Calculated properties

r²SCAN predicts that a (101)-oriented surface of In$_4$Sr in I4/mmm (terminated by In over In and In) has a work function of 4.20 eV.

r²SCAN predicts that CaTi(BO3)2 in R-3 has a theoretical minimum direct band gap of 3.56 eV.

r2SCAN+rVV10 with HSE06 band edges predicts that an O-on-F antisite defect (OF) in FO$_3$PSn in P2$_1$/c (optimal growth conditions for forming the defect) has a formation energy at the VBM for charge state +1 of 0.93 eV, a formation energy at the VBM for charge state 0 of 1.28 eV and a formation energy at the VBM for charge state -1 of 2.84 eV.

r2SCAN+rVV10 gives Br$_4$LiPa in C2/m a CB effective mass m$_n$* within the layers of 1.2 mₑ, an electron effective mass for density of states calculations of 2.1 mₑ, a 300 K effective density of conduction-band states N$_C$ of 7.8e+19 cm⁻³, an energy offset of the next same-spin conduction band of 0.22 eV, a ΔE from CBM to opposite-spin CBM of 0.26 eV and an effective mass (holes) of 4.0 mₑ.

r2SCAN+rVV10 predicts that KNpTe$_2$ in R-3m has an ab-plane effective electron mass of 0.35 mₑ and an electron effective mass along the c axis of 0.79 mₑ.

r2SCAN+rVV10 predicts that N$_2$NiSe$_2$ in C2/m has a phonon free energy F$_{ph}$(50 K) of 55 meV atom⁻¹, a phonon free energy F$_{ph}$(100 K) of 50 meV atom⁻¹, a phonon free energy F$_{ph}$(200 K) of 28 meV atom⁻¹, a phonon free energy F$_{ph}$(600 K) of -142 meV atom⁻¹ and a phonon free energy F$_{ph}$(1000 K) of -381 meV atom⁻¹.

r2SCAN+U gives O$_5$Sb$_2$ in C2/c a formation energy per atom of -1.52 eV per atom. In the lab, it shows a formation enthalpy of -234 kcal/mol, or -1.45 eV/atom (298 K).

r2SCAN+U+rVV10 gives CrF$_4$In$_2$ in P2/m an EFG V$_{zz}$ (In) of 4.46 ×10²¹ V/m², an indium electric field gradient (EFG) asymmetry parameter of 0.26, a magnitude of e²qQ/h at the In site of 83.3 MHz, a max. NQR freq. (In) of 13.8 MHz, an EFG V$_{zz}$ (Cr) of -10.6 ×10²¹ V/m² and a chromium electric field gradient (EFG) asymmetry parameter of 0.39.

Boltzmann equation in PET-MAD, on a structure that the potential relaxed and DFT didn't gives Mg$_3$Sb$_2$ in C2/m (temperature: 300) an average κ$_L$ at room temperature (MLIP, BTE) of 0.60 W m⁻¹ K⁻¹, a maximum directional lattice thermal conductivity κ$_{lat}$ at room temperature (BTE with MLIP force constants) of 0.65 W m⁻¹ K⁻¹, a κ$_L$ along the lowest-κ direction at room temperature (MLIP, BTE) of 0.53 W m⁻¹ K⁻¹, a κ$_{ph}$ anisotropy ratio (max/min, 300 K, MLFF + BTE) of 1.23, an average isotopically pure lattice thermal conductivity at room temperature (BTE, machine-learning potential) of 0.61 W m⁻¹ K⁻¹ and a mean relative phonon linewidth at room temperature (BTE, machine-learning potential) of 4.92 %. Experiment gives Mg3Sb2 (P-3m1) a thermal conductivity of 1.4 W/(m K) (300 K, lattice part, p-type, approximate).

r2SCAN+rVV10 shifted to the HSE06 gap gives CoCs$_2$S$_4$Ti in Fddd a static refractive index n(0) of 2.03, a high-frequency dielectric constant ε$_∞$ of 4.13, an index of refraction at 589 nm of 2.12, an optical birefringence (λ → ∞) of 0.265, a Δn at 589 nm of 0.337 and a reciprocal dispersive power of 15.

r²SCAN predicts that MnNa$_2$S$_6$Sn$_2$ in C2/m has a hole effective mass along the a axis of 1.6 mₑ and a hole effective mass along b of 4.5 mₑ.

r2SCAN+rVV10 predicts that CaCl$_4$Fr$_2$ in I4/mmm has an average QTAIM charge of Fr of 0.88 e, an average QTAIM charge of Ca of 1.58 e and an average QTAIM charge of Cl of -0.84 e.

r²SCAN gives AcGdO$_8$V$_2$ in I-4m2 an energy above the convex hull of 29 meV atom⁻¹, a crystal binding energy relative to isolated atoms of 6.54 eV per atom, a calculated density of 5.65 g/cm^3 and an E$_{form}$ (SOC) of -3.241 eV per atom.

r2SCAN+rVV10 predicts that silicon-carbon-nitrogen glass (39 at.% Si, 25 at.% C and 36 at.% N, density 3.017 g/cm³) (remark: a learned potential made the glass) has a harmonic c$_V$ at 500 K of 0.998 J g⁻¹ K⁻¹ and a harmonic c$_V$ at 600 K of 1.07 J g⁻¹ K⁻¹.

r²SCAN predicts that ordered Cd$_{0.5}$Zn$_{0.5}$O in Cmc2$_1$ has a k²_max (thickness-shear mode) of 14.5 %, a highest e$_{31}$,f under substrate clamping of 1.29 C m⁻² and a highest piezoelectric harvester figure of merit of 14.1 GPa.

HSE06 predicts that Al substituting for Si at the type-B CoSi$_2$(111)/Si(111) interface (1.95×10¹⁴ cm⁻²) (remark: an idealized interface; the same calculation in r2SCAN failed its lab check) has an n-SBH shift relative to the undoped interface of 0.02 eV.

r2SCAN+rVV10 gives C11H12N4 in P-1 an energy offset between the first and second valence bands of 0.15 eV.

r²SCAN gives Ca$_3$In$_9$Mg$_2$ in Immm a plasma energy of 4.33 eV, a r.m.s. Fermi speed of 7.06 ×10⁵ m/s, a product of electrical resistivity ρ and carrier mean free path λ of 19.5 ×10⁻¹⁶ Ω m², a minimum unscreened plasma frequency of 4.08 eV, a maximum Drude plasma frequency of 4.73 eV and a best-axis ρλ of 17.3 ×10⁻¹⁶ Ω m².

r2SCAN+U gives Br$_5$Ce$_2$F$_2$ in Cmmm a ρλ product along the least favorable axis of 774 ×10⁻¹⁶ Ω m² and a current spin polarisation P of 47 %.

r2SCAN+rVV10 predicts that ClHHgO$_4$ in Pbcm has an energy offset between the first and second valence bands of 0.00 eV.

r²SCAN predicts that MgRh$_2$Si in Fm-3m has a reaction energy for release of solid Mg of 0.62 eV per Mg atom and a relative mass loss Δm/m$_0$ for the first Mg removal step of 4.7 %.

PBEsol predicts that LaS$_2$ in Immm has an ε$_s$ of 14.6.

r²SCAN predicts that Na$_3$Pu$_2$S$_6$Y in C2/m has an energy above the convex hull of 0.0 meV atom⁻¹, a crystal binding energy relative to isolated atoms of 4.64 eV per atom, a calculated density of 4.94 g/cm^3 and an E$_{form}$ (SOC) of -1.994 eV per atom.

r²SCAN gives AgCl$_6$Rb$_2$Rh in P-3m1 a formation energy per atom of -1.41 eV per atom.

r2SCAN shifted to the HSE06 gap gives klebelsbergite (H$_2$O$_{10}$SSb$_4$) a static refractive index n(0) of 1.93, a high-frequency dielectric constant ε$_∞$ of 3.72, an index of refraction at 589 nm of 1.98, an optical birefringence (λ → ∞) of 0.080, a Δn at 589 nm of 0.092 and a reciprocal dispersive power of 27.

r²SCAN predicts that the (001) surface of beta-Li2TiO3 in C2/c (ending in half a plane of Li over 3 O) has an E$_{surf}$ of 1.04 J/m^2.

r²SCAN gives Mo$_6$PbS$_8$ Chevrel phase an energy above the convex hull of 0.0 meV atom⁻¹, a crystal binding energy relative to isolated atoms of 4.81 eV per atom, a calculated density of 5.99 g/cm^3 and an E$_{form}$ (SOC) of -0.778 eV per atom. When it is measured, the density is 6.18 g/cm³ (Chevrel).

r2SCAN+rVV10 gives the tetragonal ZnCN$_2$(100)/tetragonal CdGeAs$_2$(110) interface a W$_{sep}$ of 0.49 J/m^2, a shortest interatomic distance across the interface of 1.96 Å and an interface dipole potential of 0.18 eV.

r²SCAN gives Cu$_3$Ga$_2$Ni$_4$ in P-3m1 a DOS at E$_F$ of 0.29 per eV per atom.

r²SCAN predicts that LaPt3As in P4/nmm has an ε$_2$ at 3 eV excluding the intraband (Drude) term of 11 and an ε$_2$ at 5 eV excluding the intraband (Drude) term of 7.7.

r²SCAN gives Ga$_2$Ir$_2$LaSr in P-3m1 a plasma energy of 4.22 eV, a r.m.s. Fermi speed of 5.02 ×10⁵ m/s, a product of electrical resistivity ρ and carrier mean free path λ of 15.3 ×10⁻¹⁶ Ω m², a minimum unscreened plasma frequency of 2.99 eV, a maximum Drude plasma frequency of 4.72 eV and a best-axis ρλ of 12.6 ×10⁻¹⁶ Ω m².

r²SCAN predicts that Ag$_3$Ge$_2$SiY$_3$ in P-62m (remark: metallic, and in good metals electrons carry most of the heat) has a Pugh ratio (K/G) of 1.57, a speed of longitudinal sound waves of 4.97 km/s, a transverse acoustic velocity of 2.92 km/s, an average sound speed v$_{avg}$ of 3.23 km/s, a Debye temperature (Θ$_D$) of 352 K and a minimum lattice thermal conductivity of 0.81 W m⁻¹ K⁻¹.